First-principles data

compound  space group  functional  remark  result
CuAsO₄  I-4  DFT-r2SCAN  -  electron mass (in the ab plane) 10 m_e; electron mass (along c) 16 m_e
1T'-MoTe₂(001) on top of RuAl(111)  -  r²SCAN+rVV10  -  work of separation 1.99 J/m²; shortest distance across 2.52 Å; contact potential 0.05 eV
paraelectric LiNbO₃  -  r²SCAN+SOC  doubtful  mean electron mass 0.62 electron masses
CuAu₅Ge  C2/c  DFT-r2SCAN  -  resistivity times mean free path along worst axis 19.7 ×10⁻¹⁶ Ω m²